DFT results

r2SCAN meta-GGA gives SnInPd2Sr [No. 129] a plasma frequency of 4.99 eV, a rms Fermi velocity of 6.31 ×10⁵ m/s, a resistivity times mean free path of 13.3 ×10⁻¹⁶ Ω m², a lowest plasma frequency of 4.31 eV, a highest plasma frequency of 5.29 eV and a resistivity times mean free path along best axis of 11.4 ×10⁻¹⁶ Ω m².
r2SCAN meta-GGA gives W3V2Nb [No. 12] a plasma frequency of 5.75 eV, a rms Fermi velocity of 4.98 ×10⁵ m/s, a resistivity times mean free path of 8.08 ×10⁻¹⁶ Ω m², a lowest plasma frequency of 5.12 eV, a highest plasma frequency of 6.69 eV and a resistivity times mean free path along best axis of 6.06 ×10⁻¹⁶ Ω m².